At the r2SCAN level, monoclinic C$_{13}$H$_9$N$_5$O$_5$Zn [C2/c] shows a r2SCAN band gap without spin-orbit coupling of 3.36 eV.
According to r2SCAN, triclinic As$_2$SSe$_2$ [P-1] has a r2SCAN band gap without spin-orbit coupling of 0.73 eV. As measured, As2SSe2 (amorphous) has an optical gap of 1.62 eV (298 K, photon energy where absorption coefficient is about 8 cm-1, optical transmission).